We ran r2SCAN on IrZrHf in #62 and found that its reflectance (450 nm) is 43 %, its reflectance (550 nm) is 48 %, its reflectance (633 nm) is 50 % and its reflectance (650 nm) is 50 %.

When Zn$_{4}$Cu$_{6}$VTa in #139 (applied [110]–[001] shear of +2.4%) is calculated with PET-OMAD-S (machine-learned potential), the energy relative to the unstrained cell is 2.255 meV/atom and the shear stress is 2.364 GPa.

When RbHgInCl4 in P21/m is calculated with r²SCAN+rVV10, the energy above hull is 122 meV/atom, the cohesive energy is 2.77 eV/atom, the density is 4.08 g/cm³ and the formation energy with spin-orbit coupling is -1.401 eV/atom.

When UCu2P2O10 in C2/m is calculated with PBEsol, the net moment is 0.00 μB per atom.

When a (111)-oriented L12 Pd$_{3}$Mn surface (6.7-Å-thick slab) is calculated with PBEsol (remark: doubtful), the density of states within about 0.2 eV of the Fermi level is 1.011 states/eV per atom and the spin polarisation near the Fermi level is -6.79 %.

When the P-vacancy pair ($\mathrm{P_{Te}}$–$\mathrm{V_{Cd}}$) in sphalerite-type CdTe is calculated with r2SCAN (remark: the host may rearrange around P_Te–v_Cd(-1); P_Te–v_Cd can rearrange into a lower defect), the transition level above valence band (-1/-2) is 0.54 eV.

We ran r2SCAN on a single gallium impurity atom in Ti$_{3}$SiN$_{2}$ in #194 (remark: it replaces Si) and found that its heat of solution at saturation is -0.18 eV and its change of volume is 2.4 Å³ per solute atom.

As measured, NbO2 (tetragonal, I41/a) has a cohesive energy of 6.9272 eV per atom (0 K) and a density of 5.9 g/cm³ (theoretical density). We ran r2SCAN on NbO$_{2}$ in #14 and found that its energy above hull is 0.0 meV/atom, its cohesive energy is 6.83 eV/atom and its density is 5.90 g/cm³.

When Nb2GaC MAX phase in P63/mmc (+2.4% biaxial strain in the (11-20) plane, other dimensions held) is calculated with PBEsol, the lowest optical phonon at the zone centre (negative if imaginary) is 73.88 cm⁻¹.

We ran r²SCAN+U+rVV10 on PtFe$_{2}$I$_{8}$ in #12 and found that its energy above hull is 131 meV/atom, its density is 5.16 g/cm³ and its formation energy with spin-orbit coupling is -0.160 eV/atom.

When PdNi$_{2}$CoN in #123 is calculated with r2SCAN, the interband ε2 (0.5 eV) is 62, the interband ε2 (0.75 eV) is 41, the interband ε2 (1 eV) is 29, the interband ε2 (1.25 eV) is 25, the interband ε2 (1.5 eV) is 26 and the interband ε2 (2 eV) is 16.

In experiments on MgTe (β, wurtzite, P63mc), the static permittivity is 6.1. We ran r2SCAN on MgTe in #216 and found that its static permittivity is 7.3.

When Sn$_{6}$Ru$_{4}$Ca in #121 is calculated with r2SCAN, the unscreened plasma energy of free electrons is 1.16 eV, the least unscreened plasma energy over polarisations is 1.07 eV, the lowest plasmon is 14.58 eV, the sunlight absorbed by an opaque piece is 54 %, the daylight through a 10 nm film is 27 % and the width of hyperbolic range is 0.00 eV.

We ran r²SCAN+rVV10 shifted to the HSE06 gap on Ta$_{2}$Sb$_{2}$S$_{7}$ in #44 and found that its refractive index at long wavelengths is 3.51, its electronic permittivity is 12.3, its refractive index at 589 nm is 3.41, its birefringence at long wavelengths is 0.619, its birefringence at 589 nm is 2.075 and its onset of direct absorption at 1 per μm is 1.01 eV.

When wurtzite MgSe in #186 (-0.75% strain applied along the [11$\bar{2}$0] axis) is calculated with PET-MAD-S 1.6 (machine-learned potential), the volume is 26.3 Å³ per atom.

We ran HSE06 on N on O's site next to interstitial H in cubic Sc2O3 in Ia-3 and found that its net spin moment (charge +3) is 1 μB, its net spin moment (charge 0) is 0 μB and its net spin moment (charge -2) is 0 μB.

When Ag$_{3}$BaSi$_{2}$ in #12 is calculated with r2SCAN, the interband ε2 (3 eV) is 9.6 and the interband ε2 (5 eV) is 7.0.

When Pd$_{5}$Hf$_{3}$ in #123 is calculated with BEEF-vdW, the energy of formation is -0.75 eV per atom.

We ran r²SCAN+rVV10 on a-Ge$_{18}$Si$_{12}$Te$_{70}$ (remark: a learned potential made the glass) and found that its mean Born charge (Ge) is 2.19 e, its mean Born charge (Si) is 1.97 e and its mean Born charge (Te) is -0.89 e.

When KMoS$_{2}$O$_{8}$ in #147 is calculated with r²SCAN+U, the magnetisation is 0.21 T.

When RhV$_{5}$Si$_{2}$ in #115 is calculated with r2SCAN, the energy of formation is -0.62 eV per atom.

When SrCrSnP$_{3}$O$_{12}$ in #148 is calculated with HSE06, the sizes of the largest moments within atomic spheres (Cr) is 2.46 μB.

We ran r²SCAN+rVV10 on a (001)-oriented Cd$_{2}$Mg$_{2}$TeSe$_{3}$ surface in #5 (terminated by half a layer of Se over Mg, from the bulk band edges) and found that its surface electron affinity is 4.45 eV.

When PaCu$_{2}$K$_{2}$Te$_{4}$ in #12 is calculated with r²SCAN+rVV10, the net moment is 0.00 μB per atom.